| Compound | Space group | Case | Functional | Remark | Result | measured |
|---|---|---|---|---|---|---|
| MnWCl<sub>5</sub> | No. 20 | - | r2SCAN+U+rVV10 | - | V/N 25 Å^3/atom | - |
| Nowotny–Juza LiCdAs | - | - | the RPA on formation and cohesion (on PBEsol's orbitals) | from grey As | compound formation energy from RPA total energies -0.54 eV per atom | - |
| MoSi2-type Ti2Pd | I4/mmm | +1.5% biaxial strain in the (001) plane | r²SCAN | - | lowest zone-center optical phonon frequency (negative if imaginary) 148.1 cm⁻¹; ab-plane electron-phonon resistivity at 300 K 13.95 μΩ-cm; phonon contribution to the c-axis resistivity at 300 K 21.97 μΩ-cm; total EPC strength λ 0.288; electronic MFP λ<sub>e</sub> (T = 300 K) 7.665 nm | - |
| β-NaMnO<sub>2</sub> | - | - | r2SCAN+U | - | computed minimum vertical gap between the valence and conduction bands 1.91 eV | - |
| Be<sub>2</sub>P<sub>2</sub>Se<sub>6</sub> | No. 148 | - | r2SCAN+rVV10 | or more | maximum directional electron effective mass 50 mₑ; maximum eigenvalue of the hole effective-mass tensor 50 mₑ | - |
| NaZn<sub>2</sub>ScO<sub>4</sub> | No. 164 | - | HSE | - | magnetization M 0.0 μB/atom | - |
| NbCu | P63/mmc | - | PW91 | - | V/N 17 Å^3/atom | - |
| HfTi<sub>4</sub>Ru<sub>3</sub> | No. 229 | - | r²SCAN | - | enthalpy of formation -0.5 eV per atom | - |
| half-Heusler ScPtSb | - | - | HSE | - | computed bandgap energy 0.9 eV | - |
| TlPbI<sub>3</sub> | No. 63 | - | r2SCAN+rVV10 | - | volumetric mass density 6.48 g/cm³; ΔE vs. competing phases -1 meV per atom; cohesive energy E<sub>c</sub> 2.70 eV per atom | density = 6.6 g/cm³ (measured density) |
| KMn<sub>2</sub>AsS | No. 107 | - | HSE | - | computed minimum vertical gap between the valence and conduction bands 1.89 eV | - |
| CuScS<sub>2</sub> | No. 156 | - | r2SCAN+rVV10 | - | volumetric mass density 4.01 g/cm³; ΔE vs. competing phases -30 meV per atom; cohesive energy E<sub>c</sub> 5.12 eV per atom | - |